DFT results

r2SCAN+rVV10 predicts that I4/mcm Ta2Si(101) on P63/mmc MoTe2(0001) (remark: this method failed a lab check: work of separation) has a work of separation of 1.13 J/m².
r2SCAN+rVV10 gives a CuI(11-20) (P6_3mc)/CuGaSe2(101) (I-42d) junction a work of separation of 0.345 J/m², a shortest distance across of 2.40 Å and an interface dipole of 0.0413 eV.
r2SCAN+rVV10 predicts that F-43m BAs(111)B on Fm-3m HgF2(111) has a work of separation of 2.65 J/m², a shortest distance across of 1.32 Å and an interface dipole of -1.34 eV.
r2SCAN+rVV10 gives Pm-3m HfIr3(100) on Pnnm CrB4(101) a work of separation of 5.27 J/m², a shortest distance across of 2.17 Å and a contact potential of -0.419 eV.
r2SCAN+rVV10 gives a CdZnTe2(100) (P-4m2) [zincblende (110)]/ScPdSb(110) (F-43m) junction a work of separation of 1.51 J/m², a shortest distance across of 2.61 Å and an interface dipole of -0.03 eV.
r2SCAN+rVV10 predicts that an AlP(110) (F-43m)/LaAlO3(110) (Pm-3m) junction has a work of separation of 2.09 J/m², a shortest distance across of 1.82 Å and an interface dipole of 2.00 eV.
r2SCAN+rVV10 gives a NdPt2(110) (Fd-3m)/PrPt2(110) (Fd-3m) junction a work of separation of 3.82 J/m², a shortest distance across of 2.74 Å and a contact potential of 0.705 eV.
r2SCAN+rVV10 predicts that P4/mbm RbAlF4(001) on P63mc CdSe(11-20) has a work of separation of 0.134 J/m², a shortest distance across of 3.52 Å and an interface dipole of -0.392 eV.
r2SCAN+rVV10 gives a LuRh2(111) (Fd-3m)/ZrB2(10-11) (P6/mmm) junction a work of separation of 4.23 J/m², a shortest distance across of 2.12 Å and a contact potential of 1.10 eV.
r2SCAN+rVV10 gives an Ag(100) (Fm-3m)/GeTe(100) (Fm-3m) junction (remark: this method failed a lab check: work of separation) a work of separation of 1.17 J/m².
r2SCAN+rVV10 predicts that a MgO(100) (Fm-3m)/Sm2O2Te(103) (I4/mmm) junction has a work of separation of 0.729 J/m², a shortest distance across of 2.06 Å and an interface dipole of -0.865 eV.
r2SCAN+rVV10 predicts that Fm-3m Au(111) on R-3m AgScO2(0001), fit 2 (remark: this method failed a lab check: work of separation) has a work of separation of 1.64 J/m².
r2SCAN+rVV10 gives an AlInP2(112) (P-4m2) [zincblende (110)]/Ga2AsP(112) (P-4m2) [zincblende (110)] junction, lattice match 2 a work of separation of 1.94 J/m², a shortest distance across of 2.35 Å and an interface dipole of -0.11 eV.
r2SCAN+rVV10 predicts that a PtSi(100) (Pnma)/LaSe(100) (Fm-3m) junction has a work of separation of 2.12 J/m², a shortest distance across of 2.81 Å and a contact potential of 2.87 eV.
r2SCAN+rVV10 gives a CsPbCl3(100) (Pm-3m)/SrTiN2(001) (P4/nmm) junction a work of separation of 0.872 J/m², a shortest distance across of 2.59 Å and an interface dipole of 1.95 eV.
r2SCAN+rVV10 gives an InGaSb2(100) (P-4m2) [zincblende (110)]/NbRuSb(110) (F-43m) junction a work of separation of 2.18 J/m², a shortest distance across of 2.62 Å and an interface dipole of -0.0963 eV.
r2SCAN+rVV10 gives a HoMg(100) (Pm-3m)/TiN(100) (Fm-3m) junction a work of separation of 1.93 J/m², a shortest distance across of 2.31 Å and a contact potential of 0.224 eV.
r2SCAN+rVV10 predicts that I4/mmm Ba2HfS4(001) on Fd-3m Si(110), fit 2 has a work of separation of 0.764 J/m², a shortest distance across of 2.21 Å and an interface dipole of -2.40 eV.
r2SCAN+rVV10 predicts that Im-3m Na(110) on Pbcn Mo2C(010) has a work of separation of 1.71 J/m² and a shortest distance across of 2.53 Å.
r2SCAN+rVV10 predicts that an YCu5(11-21) (P6/mmm)/Al2O3(100) (C2/m) junction (remark: this method failed a lab check: work of separation) has a work of separation of 0.775 J/m².
r2SCAN+rVV10 predicts that a Zr2InN(0001) (P6_3/mmc)/Ba3SiO5(110) (I4/mcm) junction (remark: this method failed a lab check: work of separation) has a work of separation of 1.68 J/m².
r2SCAN+rVV10 gives a PbSe(110) (Fm-3m)/Mg2PN3(100) (Cmc2_1) junction a work of separation of 0.778 J/m², a shortest distance across of 2.38 Å and an interface dipole of 1.11 eV.
r2SCAN+rVV10 gives a ZrC(100) (Fm-3m)/SrNb4O6(001) (P4/mmm) junction a work of separation of 1.20 J/m², a shortest distance across of 2.60 Å and a contact potential of 2.26 eV.
r2SCAN+rVV10 gives Pa-3 RuTe2(110) on P63/mmc MoTe2(0001), fit 2 a work of separation of 0.297 J/m², a shortest distance across of 3.36 Å and an interface dipole of 0.145 eV.
r2SCAN+rVV10 predicts that Fm-3m ScN(100) on P21 HfZrO4(001) [ferroelectric hafnia (100)] has a work of separation of 1.86 J/m², a shortest distance across of 2.02 Å and an interface dipole of -1.65 eV.
r2SCAN+rVV10 predicts that a C(100) (Fd-3m)/CaMg2N2(10-11) (P-3m1) junction, lattice match 3 has a work of separation of 0.850 J/m², a shortest distance across of 2.27 Å and an interface dipole of 1.57 eV.
r2SCAN+rVV10 gives an AlN(10-10) (P6_3mc)/BaAu2O4(100) (I4_1/a) junction a work of separation of 2.54 J/m², a shortest distance across of 1.72 Å and an interface dipole of -0.63 eV.
r2SCAN+rVV10 gives P4/nmm ZrSiSe(001) on Aea2 Si2CN4(100) (remark: this method failed a lab check: work of separation) a work of separation of 0.25 J/m².
r2SCAN+rVV10 gives a LiTl(110) (Pm-3m)/NiSi(001) (Pnma) junction, lattice match 2 a work of separation of 1.80 J/m², a shortest distance across of 2.47 Å and a contact potential of -0.956 eV.
r2SCAN+rVV10 predicts that a LaH2(110) (Fm-3m)/CdTe(110) (F-43m) junction (remark: this method failed a lab check: work of separation) has a work of separation of 1.10 J/m².
r2SCAN+rVV10 gives a Cu(100) (Fm-3m)/LaS(100) (Fm-3m) junction, lattice match 2 a work of separation of 1.66 J/m², a shortest distance across of 2.71 Å and a contact potential of 2.58 eV.
r2SCAN+rVV10 predicts that Cu3Au(111) on TeO2(101) (paratellurite structure) (remark: this method failed a lab check: a work of adhesion's change between two substrates) has a work of separation of 0.760 J/m², a work of adhesion (at most twice the metal's surface energy) of 0.761 J/m² and a contact angle of 122 degrees.